DFT results

Within GGA-PBEsol, Sr2AuAl (R3m) is found to have an elastic stiffness coefficient c13 of 13.74 GPa, an elastic stiffness coefficient c33 of 21.00 GPa, an elastic stiffness coefficient c44 of 5.83 GPa, a Drude plasma energy ħω_p averaged over directions of 3.511 eV, a basal-plane Drude plasma energy ħω_p of 3.651 eV and an orientation-averaged ρλ product of 19.31 10⁻¹⁶ Ω m².

ScZrN₂ (#166) was studied in GGA-PBEsol, where its elastic stiffness coefficient c13 equals 133.1 GPa, its elastic stiffness coefficient c33 equals 446.8 GPa, its elastic stiffness coefficient c44 equals 182.9 GPa, its Drude plasma energy ħω_p averaged over directions equals 6.560 eV, its basal-plane Drude plasma energy ħω_p equals 6.628 eV and its Drude plasma energy ħω_p along the c axis equals 6.424 eV.

Within DFT-LDA, Ti₂Rh₂CoCuAl₂ (#115) is found to have an elastic stiffness coefficient c13 of 183.7 GPa, an elastic stiffness coefficient c33 of 238.4 GPa, an elastic stiffness coefficient c44 of 108.2 GPa, a largest local magnetic moment (spin contribution) of 0.692 μB, a MCA energy (positive for easy-axis anisotropy) of -0.001 meV per atom and a magnetocrystalline anisotropy energy per unit volume (positive values favor an easy axis) of -0.018 MJ/m³.

IrCuAl₂ (#187) was studied in GGA-PBEsol, where its elastic stiffness coefficient c13 equals 118.1 GPa, its elastic stiffness coefficient c33 equals 301.0 GPa, its elastic stiffness coefficient c44 equals 67.50 GPa, its Drude plasma energy ħω_p averaged over directions equals 6.569 eV, its basal-plane Drude plasma energy ħω_p equals 5.738 eV and its Drude plasma energy ħω_p along the c axis equals 7.976 eV.

HfZrCoSi₂ (#119) was studied in r²SCAN, where its elastic stiffness coefficient c13 equals 99.79 GPa, its elastic stiffness coefficient c33 equals 257.6 GPa, its elastic stiffness coefficient c44 equals 33.83 GPa, its largest local magnetic moment (spin contribution) equals 1.443 μB, its orbital moment of the most magnetic element equals 0.067 μB and its Poisson's ratio (Hill) equals 0.350.

Within r²SCAN, ordered Al₀.₈Ga₀.₂P (#82) (in the unit cell of Al₄GaAs₅) is found to have an elastic stiffness coefficient c13 of 30.01 GPa, an elastic stiffness coefficient c33 of 103.6 GPa, an elastic stiffness coefficient c44 of 58.86 GPa, a Poisson's ratio (Hill) of 0.156, a polycrystalline P-wave velocity of 7.027 km s⁻¹ and a polycrystalline transverse sound velocity of 4.488 km s⁻¹.

Within r²SCAN, V₂PdAu (#123) is found to have an elastic stiffness coefficient c13 of 152.7 GPa, an elastic stiffness coefficient c33 of 309.6 GPa, an elastic stiffness coefficient c44 of 120.5 GPa, a Poisson's ratio (Hill) of 0.305, a polycrystalline P-wave velocity of 5.332 km s⁻¹ and a polycrystalline transverse sound velocity of 2.826 km s⁻¹.

Zr₂CoPtCu₂In₂ (#115) was studied in GGA-PBEsol, where its elastic stiffness coefficient c13 equals 141.0 GPa, its elastic stiffness coefficient c33 equals 186.6 GPa, its elastic stiffness coefficient c44 equals 71.14 GPa, its largest local magnetic moment (spin contribution) equals 0.242 μB, its Poisson's ratio (Hill) equals 0.363 and its polycrystalline P-wave velocity equals 4.606 km s⁻¹.

Ti₂MoGa (#123) was studied in GGA-PBEsol, where its elastic stiffness coefficient c13 equals 105.9 GPa, its elastic stiffness coefficient c33 equals 231.8 GPa, its elastic stiffness coefficient c44 equals 54.48 GPa, its Poisson's ratio (Hill) equals 0.323, its polycrystalline P-wave velocity equals 5.790 km s⁻¹ and its polycrystalline transverse sound velocity equals 2.961 km s⁻¹.

Ag₂ZnGeS₄ (#121) was studied in GGA-PBEsol, where its elastic stiffness coefficient c13 equals 62.77 GPa, its elastic stiffness coefficient c33 equals 101.9 GPa, its elastic stiffness coefficient c44 equals 29.25 GPa, its Poisson's ratio (Hill) equals 0.359, its polycrystalline P-wave velocity equals 4.549 km s⁻¹ and its polycrystalline transverse sound velocity equals 2.133 km s⁻¹.

Pt₂AgGa (#123) was studied in r²SCAN, where its elastic stiffness coefficient c13 equals 148.2 GPa, its elastic stiffness coefficient c33 equals 222.5 GPa, its elastic stiffness coefficient c44 equals 60.65 GPa, its Poisson's ratio (Hill) equals 0.360, its polycrystalline P-wave velocity equals 4.045 km s⁻¹ and its polycrystalline transverse sound velocity equals 1.893 km s⁻¹.

Within GGA-PBEsol, InAl₄As₄P (#160) is found to have an elastic stiffness coefficient c13 of 38.31 GPa, an elastic stiffness coefficient c33 of 138.2 GPa, an elastic stiffness coefficient c44 of 32.41 GPa, a Poisson's ratio (Hill) of 0.277, an empirical Vickers hardness estimate of 5.622 GPa and a polycrystalline P-wave velocity of 5.531 km s⁻¹.